DFT results

When rock salt magnesium oxide is calculated with revTPSS, the formation energy from the elements is -2.8 eV atom⁻¹. Experiment gives it a formation enthalpy of -601.7 kJ/mol, or -3.1181 eV/atom (298 K, coarse-crystalline).
When Sr4MgIn3 (R-3m) is calculated with HSE06 (remark: doubtful: it includes the strain energy of another functional's geometry), the formation energy from the elements is -0.4 eV atom⁻¹.